Computed values

| formula | theory | remark | result |
|---|---|---|---|
| Ni2Al3 with Co on 3 of 8 Ni sites and Sn on 5 of 12 Al sites | r2SCAN | - | relative formation volume ΔV_f/V_elements -9.88 %; formation enthalpy ΔH_f -0.3832 eV/atom; ΔE vs. competing phases 0.0785 eV/atom |
| solid Pd5Bi2 | r2SCAN | - | relative formation volume ΔV_f/V_elements -14.78 %; formation enthalpy ΔH_f -179.97 kJ/mol; ΔE vs. competing phases -5.60 kJ/mol; Young's modulus 79.900 GPa; bulk modulus 124.4 GPa; modulus of elasticity in shear 28.7 GPa |
| Pd5Al3 with Ag on 8 of 20 Pd sites | r2SCAN | it fails the test of stability | relative formation volume ΔV_f/V_elements -5.53 %; formation enthalpy ΔH_f -0.5717 eV/atom; ΔE vs. competing phases 0.1284 eV/atom |
| Cu10Sn3 alloyed with Pt at 4 of 20 Cu positions | r2SCAN | it fails the test of stability | relative formation volume ΔV_f/V_elements -8.18 %; formation enthalpy ΔH_f -0.144 eV/atom; ΔE vs. competing phases 0.083 eV/atom |
| solid PdSn3 | r2SCAN | - | relative formation volume ΔV_f/V_elements -5.93 %; formation enthalpy ΔH_f -116.0 kJ/mol; ΔE vs. competing phases 5.6 kJ/mol |
| solid Ni3Ga4 | r2SCAN | - | relative formation volume ΔV_f/V_elements -15.8 %; formation enthalpy ΔH_f -275.8 kJ/mol; ΔE vs. competing phases 7.7 kJ/mol; Young's modulus 204 GPa; bulk modulus 154 GPa; modulus of elasticity in shear 79 GPa |
| CuGa2 with Zn on 1 of 7 Cu sites and In on 3 of 14 Ga sites | r2SCAN | - | relative formation volume ΔV_f/V_elements -6.71 %; formation enthalpy ΔH_f -0.0312 eV/atom; ΔE vs. competing phases 0.038 eV/atom |
| Ni3Sn co-doped with Au (7 of 18 Ni sites) and Pb (3 of 6 Sn sites) | r2SCAN | it fails the test of stability | relative formation volume ΔV_f/V_elements -8.78 %; formation enthalpy ΔH_f 0.0641 eV/atom; ΔE vs. competing phases 0.17 eV/atom |
| NiAl3 with Cu on 4 of 8 Ni sites and Bi on 10 of 24 Al sites | r2SCAN | it fails the test of stability | relative formation volume ΔV_f/V_elements 1.48 %; formation enthalpy ΔH_f -0.0310 eV/atom; ΔE vs. competing phases 0.2331 eV/atom |
| Ni3In7 co-doped with Pt (2 of 6 Ni sites) and Ga (6 of 14 In sites) | r2SCAN | it fails the test of stability | relative formation volume ΔV_f/V_elements -9.35 %; formation enthalpy ΔH_f -0.315 eV/atom; ΔE vs. competing phases 0.081 eV/atom |
| AuPb3 | r2SCAN | - | relative formation volume ΔV_f/V_elements -0.934 %; formation enthalpy ΔH_f -24.24 kJ/mol; ΔE vs. competing phases -0.60 kJ/mol; Young's modulus 31.9 GPa; bulk modulus 53 GPa; modulus of elasticity in shear 11 GPa |
| Ni3In alloyed with Sb at 3 of 6 In positions | r2SCAN | - | relative formation volume ΔV_f/V_elements -17.2 %; formation enthalpy ΔH_f -0.0886 eV/atom; ΔE vs. competing phases 0.031 eV/atom |
| Au2Pb with Ag on 3 of 16 Au sites and Bi on 1 of 8 Pb sites | r2SCAN | - | relative formation volume ΔV_f/V_elements -3.08 %; formation enthalpy ΔH_f -0.0520 eV/atom; ΔE vs. competing phases 0.00023 eV/atom |
| CuSn alloyed with Co at 2 of 10 Cu positions | r2SCAN | - | relative formation volume ΔV_f/V_elements -6.57 %; formation enthalpy ΔH_f -0.0328 eV/atom; ΔE vs. competing phases 0.011 eV/atom |
| CuAl alloyed with Pt at 1 of 10 Cu positions | r2SCAN | - | relative formation volume ΔV_f/V_elements 0.408 %; formation enthalpy ΔH_f -0.333 eV/atom; ΔE vs. competing phases 0.013 eV/atom |
| solid Cu5Sn4 | r2SCAN | - | relative formation volume ΔV_f/V_elements -6.04 %; formation enthalpy ΔH_f -25.38 kJ/mol; ΔE vs. competing phases 14.67 kJ/mol; Young's modulus 112.500 GPa; bulk modulus 94.6 GPa; modulus of elasticity in shear 43.2 GPa |